PBEsol+D3(BJ) predicts that H₄GeNCl₃ (space group R3, no. 146) has a volume of the conventional unit cell (hexagonal axes, 27 atoms) of 449.2 Å³.
SevenNet-0 (machine-learned potential) predicts that Nb₅B₆ (space group Cmmm, no. 65) has a volume of the conventional unit cell (Z = 2) of 240.7 Å³.